Computed values

formula & space group & functional & result \\
\hline
TaRhRu2 & P4/mmm, tetragonal & LDA & volume of the conventional unit cell (4 atoms) 56.22 Å³; volume per atom 14.05 Å³ \\
Cr4Pd & Fmmm, orthorhombic & HSEsol & volume of the conventional unit cell (Z = 4) 233.5 Å³; volume per atom 11.67 Å³ \\
Ga5N3As2 & R3m, rhombohedral & PBEsol & volume of the unit cell (hexagonal axes, 30 atoms) 462.5 Å³ \\
B3 MgO & - & r2SCAN & volume of the unit cell 95.12 Å³; number of atoms in the cell 8; volume per atom 11.89 Å³ \\
SrRu2O6 & P-31m & PBEsol & unit cell volume 121.0 Å³; number of atoms in the cell 9 \\
RaBa4CaIn4NOF25 & Pm, monoclinic & r2SCAN & cell volume (Z = 1) 525.4 Å³ \\
BaBeGeO4 & P21/c & r2SCAN & unit-cell volume 382.5 Å³; number of atoms in the cell 28 \\
NaInI4 & I-4, tetragonal & HSE06 & unit cell volume 638.0 Å³; number of atoms in the cell 12 \\
TlCl & Pnma, orthorhombic & r2SCAN+rVV10 & unit cell volume 236.2 Å³; number of formula units Z 4 \\
MgI2·2H2O & C2/m & r2SCAN+rVV10 & volume of the conventional unit cell 310.3 Å³; number of atoms in the cell 18; volume per atom 17.24 Å³ \\
KHfSe2F & P21/m & r2SCAN+rVV10 & cell volume V 244.8 Å³; number of atoms in the cell 10 \\
Zr2Rh3Sn3 & P63/mcm, hexagonal & PBE & cell volume V 317.0 Å³; number of formula units Z 2 \\
K2CaTa2O7 & I4/mmm & PBEsol & unit cell volume 337.2 Å³; number of atoms in the cell 24 \\
SnGe2C & P-6m2, hexagonal & PET-OMAD-S (machine-learned potential) & unit cell volume (Z = 2) 153.4 Å³ \\
HfMo2O8 & C2/m & r2SCAN+rVV10 & cell volume V 311.3 Å³; number of atoms in the cell 22; volume per atom 14.15 Å³ \\
alpha-V2O5 & Pmmn & r2SCAN+rVV10 & cell volume 172.6 Å³; number of formula units Z 2; volume per atom 12.33 Å³ \\
Ca2Ir4ZnSi3 & P-4m2, tetragonal & HSE06 & unit cell volume (Z = 1) 168.3 Å³ \\
LuInGa2O6 & Cm & PBE & unit cell volume 249.2 Å³; number of atoms in the cell 20 \\
YPd2Ga & Fm-3m & LDA & cell volume 271.1 Å³; number of atoms in the cell 16 \\
Cu3TaSeS3 & R3m & PBEsol & conventional cell volume (hexagonal axes, 24 atoms) 492.6 Å³ \\
Au3Zn & Pm-3m, cubic & PBEsol & cell volume 65.02 Å³; number of atoms in the cell 4 \\
Ca2HfO4 & I4/mmm & BLYP & volume of the unit cell 207.8 Å³; number of formula units Z 2 \\
CaYCo2Ga & Imm2, orthorhombic & MACE-MPA-0 (machine-learned potential) & unit-cell volume 187.3 Å³; number of atoms in the cell 10 \\
LaAlSn & P-6m2 & r2SCAN & unit cell volume 80.38 Å³; number of formula units Z 1 \\
calcite-type InBO3 & R-3c, rhombohedral & PBEsol & conventional cell volume (hexagonal axes, Z = 6) 313.3 Å³ \\
Co2Zr2TaN5 & C2/m, monoclinic & r2SCAN & unit cell volume 442.0 Å³; number of formula units Z 4 \\
Bi6RhThO8(NO3)8 & Cm, monoclinic & r2SCAN+rVV10 & unit-cell volume 1224 Å³; number of atoms in the cell 96 \\
CaCd3Se4 & P-43m, cubic & r2SCAN+rVV10 & unit cell volume 239.4 Å³; number of atoms in the cell 8 \\
CdHgZn2S4 & C2 & PET-OMAD-S (machine-learned potential) & conventional cell volume 350.1 Å³; number of formula units Z 2; volume per atom 21.88 Å³ \\
La4AlSbSe2 & P2/m, monoclinic & PBEsol & volume of the unit cell 239.5 Å³; number of atoms in the cell 8 \\
KCaMoReO8 & P2/c, monoclinic & r2SCAN & cell volume 348.2 Å³; number of atoms in the cell 24 \\
C2HCl5 & P21/c & r2SCAN+D3(BJ) & cell volume V (Z = 4) 656.8 Å³ \\